DFT results

Within DFT (r2SCAN), MnFeZn4 in P4/mmm (+1.6% uniaxial strain along [100]) (remark: without LO-TO splitting) is found to have a highest-frequency Γ mode without LO–TO splitting of 236 1/cm.

Within DFT (r2SCAN), tetragonal InPtTeO6 in P42nm is found to have a ħω_p of 2.41 eV, an RMS Fermi velocity of 4.07 ×10⁵ m/s, a resistivity–mean free path product (ρλ) of 34.9 ×10⁻¹⁶ Ω m², a lowest Drude plasma frequency of 1.01 eV, a largest principal value of ω_p of 2.86 eV and an electrical resistivity times electron mean free path (ρ·λ) for transport along the best axis of 24.7 ×10⁻¹⁶ Ω m².

vacancy-ordered double perovskite PdRb2Br6 was studied in r2SCAN+rVV10, where its ω_max equals 262 1/cm, its maximum ω_LO(Γ) equals 262 1/cm, its average phonon frequency ⟨ω⟩ equals 105 1/cm, its Debye temperature from the first moment of the phonon density of states equals 202 K, its maximum phonon gap width Δω_max equals 50 1/cm and its vibrational energy at 0 K equals 19.5 meV atom⁻¹.

A C_N center in hexagonal Hf2N2Se in P63/mmc was studied in r2SCAN with HSE06 band edges, where its (0/−1) acceptor level above the valence band equals 0.27 eV and its (0/−1) acceptor level below the conduction band equals 1.20 eV.

Within DFT (r2SCAN), Cd and Cu on each other's sites in stannite Cu2CdSnS4 in I-42m (charge: 0) is found to have an E_f (close antisite pair) of 0.26 eV.

monoclinic Np2HgBr8 in C2/m was studied in r2SCAN+rVV10, where its Np–Br nearest-neighbor distance equals 2.67 Å and its Hg–Br nearest-neighbor distance equals 3.28 Å.

orthorhombic SnPd2Ca in Pmmn was studied in hybrid DFT (HSE06), where its electronic DOS in a window of about ±0.4 eV centered on the Fermi energy equals 0.341 states/eV per atom.

The V_Si–C_Si pair in beta-Si3N4 in P63/m was studied in hybrid DFT (HSE06) (remark: C_Si–v_Si can rearrange into a lower defect; v_Si can rearrange into a lower defect), where its pair binding energy (C_Si⁰ + V_Si⁰ → (C_Si–V_Si)⁰, isolated defects minus complex) equals 2.36 eV.

The (111) facet of thortveitite-type Sc2Ge2O7 (O-terminated, with O and Sc beneath) was studied in DFT (r2SCAN), where its specific surface energy equals 1.15 J/m².

triclinic C10H8AgN2O10V4 in P-1 was studied in r2SCAN+rVV10, where its 4d-projected local density of states at the Fermi level per eV per silver atom equals 0.001, its 3d-projected local density of states at the Fermi level per eV per vanadium atom equals 0.48, its 2p-projected local density of states at the Fermi level per eV per carbon atom equals 0.00, its 2p-projected local density of states at the Fermi level per eV per oxygen atom equals 0.030, its 2p-projected local density of states at the Fermi level per eV per nitrogen atom equals 0.00 and its 1s-projected local density of states at the Fermi level per eV per hydrogen atom equals 0.00.

rhombohedral Co in R-3m was studied in DFT (r2SCAN), where its bulk modulus B equals 219 GPa. Experimentally, Co (P63/mmc) has a bulk modulus of 191 GPa (298 K).

Within DFT (r2SCAN), hexagonal AlRuU in P-62m is found to have a 3p orbital population per Al atom (occupied states) of 1.8 and a mean energy of the filled aluminum 3p states measured from the Fermi level of -2.85 eV.

Within r2SCAN+rVV10 shifted to the HSE06 gap, orthorhombic VAgK2Se4 in Fddd is found to have a real part of the refractive index for E ∥ a at 589 nm of 3.12, a n (E ∥ b, λ = 589 nm) of 3.03 and a c-axis refractive index at 589 nm of 2.94.

monoclinic Y3NdCe2N6 in C2/m was studied in hybrid DFT (HSE06) (remark: 4f moments left out), where its maximum magnitude of the atomic-sphere moment μ(Ce) equals 0.80 μ_B.

Al2S3 in Cmc21 was studied in r2SCAN+rVV10 (remark: without LO-TO splitting), where its highest-frequency Γ mode without LO–TO splitting equals 517 1/cm.

Within r2SCAN with spin–orbit coupling, electron transport in monoclinic ZrCu2Te2Se in C2/m (remark: The undoped crystal's own electrons and holes change the coefficient by 10 μV/K or more up to 10¹⁸ per cm³ at 300 K, up to 10¹⁹ at 600 K and up to 10²⁰ at 900 K, and the second set's often at heavier doping and lower temperature too. Those values, of which some even have their sign reversed, hang on the gap, and on giving electrons and holes the same relaxation time. r2SCAN usually makes a gap too narrow. HSE06 gives these bands a gap of 0.60 eV) is found to have a thermopower at room temperature for a doping level of 1e+18 cm⁻³ of -445 uV/K, a thermopower at room temperature for a doping level of 1e+19 cm⁻³ of -326 uV/K, a thermopower at room temperature for a doping level of 1e+20 cm⁻³ of -142 uV/K and a thermopower at room temperature for a doping level of 1e+21 cm⁻³ of -15 uV/K.

A Br_S center in triclinic Nb2S9 in P-1 (site 2i at 0.4 0.09 0.21, in the growth that favours it most) was studied in r2SCAN+rVV10 with HSE06 band edges, where its energy of defect formation with the Fermi level at the gap centre equals 0.68 eV.

A H_i⁰ center in cubic Bi2Rh3S2 in I213 (28-atom cell) was studied in DFT (PBEsol), where its electronic DOS in a window of about ±0.4 eV centered on the Fermi energy equals 0.476 states/eV per atom.

Within DFT (r2SCAN), hexagonal Mo2Sc3Si3 in P63/mcm (remark: metallic, and in good metals electrons carry most of the heat) is found to have a bulk/shear modulus ratio of 1.54, a longitudinal wave velocity of 7.36 km/s, a shear sound velocity of 4.34 km/s, a Debye velocity of 4.81 km/s, a Debye temperature of 558 K and a κ_L,min of 1.4 W/m·K.

Within DFT (r2SCAN), the (10-11) facet of rhombohedral Ni2CoFe4 in R-3m is found to have a specific surface energy of 2.56 J/m².

Within DFT (r2SCAN), the (001) facet of orthorhombic CuAsSe in Pbcn (Cu-terminated, with AsSe and Se beneath) is found to have a mean of the two principal surface stresses (tension positive) of 0.8 N/m.

orthorhombic ordered Hf0.5Ti0.5NBr in Pmm2 was studied in r2SCAN+rVV10 shifted to the HSE06 gap, where its long-wavelength limit of the optical refractive index n_∞ equals 2.46, its optical permittivity ε_opt equals 6.06, its RI at 589 nm equals 2.81, its birefringence Δn at long wavelengths equals 0.405, its Δn(589 nm) equals 0.949 and its energy at which direct absorption first reaches 1 per micrometre equals 2.06 eV.

Within r2SCAN+rVV10, triclinic Ga2ZnSTe2Se in P1 (-1.6% biaxial strain in the (100) plane) is found to have a theoretical smallest valence-to-conduction band gap at the same k-point of 1.423 eV.

An Ag_Ir center (site 2 of 4) in monoclinic InIr8La3 in Cm (1 in 24) was studied in BEEF-vdW, where its electronic DOS in a window of about ±0.4 eV centered on the Fermi energy equals 0.865 states/eV per atom.

Within DFT (r2SCAN), the N_O–Mg_Ti pair in anatase TiO2 in I41/amd (remark: Mg_Ti–N_O(+5) has rearranged away from the named sites; Mg_Ti–N_O(+5) may not be converged; the host may rearrange around N_O(+7); N_O(+7) may not be converged) is found to have a pair binding energy (Mg_Ti⁻² + N_O⁺⁷ → (Mg_Ti–N_O)⁺⁵, isolated defects minus complex) of 2.65 eV.

SiO2(100) (I-42d) grown on tetragonal Ba4As2O(001) was studied in r2SCAN+rVV10, where its shortest distance across the interface equals 2.32 Å.

orthorhombic ZnSr2O3 in Immm was studied in DFT (r2SCAN), where its softest optical mode frequency at q = 0 (negative if unstable) equals -68.33 1/cm.

hexagonal InSc4C2S in P-6m2 was studied in DFT (r2SCAN), where its main component V_zz of the EFG tensor at S equals 2.43 ×10²¹ V/m², its S quadrupolar asymmetry parameter η_Q equals 0.00, its S NQCC (absolute value) equals 4.08 MHz and its maximum sulfur nuclear quadrupole resonance (NQR) frequency equals 2.04 MHz.

Within hybrid DFT (HSE06), orthorhombic CuPt2Ni in Pmmm is found to have an electronic DOS in a window of about ±0.2 eV centered on the Fermi energy of 0.355 states/eV per atom, a DOS spin polarization near E_F of -22.60 % and a maximum site-projected spin moment of 1.370 μ_B.

Within r2SCAN shifted to the HSE06 gap, triclinic Ag2Rb3HAs4O14 in P-1 is found to have a long-wavelength limit of the optical refractive index n_∞ of 1.87, an optical permittivity ε_opt of 3.49, a RI at 589 nm of 2.29, a birefringence Δn at long wavelengths of 0.519, a Δn(589 nm) of 1.429 and an energy at which direct absorption first reaches 1 per micrometre of 2.36 eV.

Within DFT (r2SCAN), trigonal PdRaTeO6 in P312 is found to have an enthalpy of formation of -1.48 eV per atom.

Within r2SCAN shifted to the HSE06 gap, triclinic TlRuHF6 in P1 is found to have a theoretical onset energy in excess of the band gap E_g of 0.98 eV, an energy at which direct absorption first reaches 10 per micrometre of 4.87 eV, a 589 nm absorption coefficient due to k-conserving transitions of 0.00 per μm and an ideal solar conversion efficiency of a 0.5 micron thick PV cell without phonon-assisted absorption of 1.8 %.